Calculated properties

When Zr2CrMn2Fe in C2/m is calculated with PBEsol+DMFT, the electronic specific-heat coefficient γ is 71.16 mJ/(mol K²). When Ni2SSe in P-4m2 is calculated with PBEsol+DMFT, the electronic specific-heat coefficient γ is 14.596 mJ/(mol K²). We ran PBEsol+DMFT on the (100) surface plane of YFeSi in P4/nmm (d_slab = 12.0 Å) and found that its electronic specific-heat coefficient γ is 24.066 mJ/(mol K²). When Co10CuNi in Cm is calculated with PBEsol+DMFT, the electronic specific-heat coefficient γ is 216.4 mJ/(mol K²). We ran PBEsol+DMFT on Cr3Mn4 in I4/mmm and found that its electronic specific-heat coefficient γ is 36.239 mJ/(mol K²). When TaNb2WP4 in Pmm2 is calculated with PBEsol+DMFT, the electronic specific-heat coefficient γ is 9.096 mJ/(mol K²). When Ni7Ge in Pmm2 is calculated with PBEsol+DMFT, the electronic specific-heat coefficient γ is 67.744 mJ/(mol K²). When MnFeCo6 in Cmmm is calculated with PBEsol+DMFT, the electronic specific-heat coefficient γ is 81.52 mJ/(mol K²).